- beta-ZrSi (Cmcm): PBEsol unit cell volume (Z = 4) 137.8 Å³, volume per atom 17.23 Å³
- InAsTe3 (P21/m): rev-vdW-DF2 unit cell volume 299.8 Å³, number of atoms in the cell 10
- NiCo3Si4 (R3, rhombohedral): LDA unit cell volume (hexagonal axes) 250.8 Å³, number of atoms in the cell 24
- MoNi2Rh (Pmm2): r²SCAN unit cell volume 100.0 Å³, number of formula units Z 2